Calculated properties

Formula & Space group & Method & Result \\
\hline
phase III sodium sulfate & - & hybrid DFT (HSE06) & unit cell volume 353.1 Å³; number of atoms in the cell 28 \\
YSc2ZnO & P4/mmm, #123 & DFT (r2SCAN) & unit cell volume (5 atoms) 89.75 Å³ \\
RhPd4Pt4 & Cm, #8 & DFT (r2SCAN) & unit cell volume 268.6 Å³; number of atoms in the cell 18 \\
BaBiBS4 & C2/m, #12 & DFT (r2SCAN) & unit cell volume 715.7 Å³; number of formula units Z 4; volume per atom 25.56 Å³ \\